Computed values

- CsCl-type ScRu: PET-OMAD-S (machine-learned potential) unit cell volume (Z = 1) 31.68 Å³
- Fe1 Li1 Se2 [No. 156]: DFT (r2SCAN) unit cell volume 92.88 Å³, number of atoms in the cell 4
- Sn4 Y1 Zr1 [No. 216]: AM05 unit cell volume 605.3 Å³, number of atoms in the cell 24
- Cu3AsSe4 [I-42m]: r²SCAN+rVV10 unit cell volume (Z = 2) 337.4 Å³
- ordered Sc₀.₅Al₀.₅N [No. 156]: LAK unit cell volume 50.58 Å³, number of atoms in the cell 4
- palladosilicide (Pd₂Si): hybrid DFT (HSE06) unit cell volume (9 atoms) 125.8 Å³
- simple cubic Ge [Pm-3m]: DFT-PBE unit cell volume 20.56 Å³, number of atoms in the cell 1, volume per atom 20.56 Å³
- Ge2 Pt3 Sn2 [No. 12]: DFT (r2SCAN) unit cell volume 279.6 Å³, number of atoms in the cell 14
- Co8 Ta1 Ti3 [No. 160]: SevenNet-l3i5 (machine-learned potential) unit cell volume (hexagonal axes) 444.2 Å³, number of atoms in the cell 36
- Ca1 Ni1 Si2 [No. 63]: DFT (LDA) unit cell volume (16 atoms) 255.6 Å³, volume per atom 15.98 Å³
- C1 Si2 Sr1 W2 [No. 123]: hybrid DFT (HSE06) unit cell volume 98.29 Å³, number of atoms in the cell 6
- CsCl-type ScIr: DFT-PBEsol unit cell volume (Z = 1) 32.42 Å³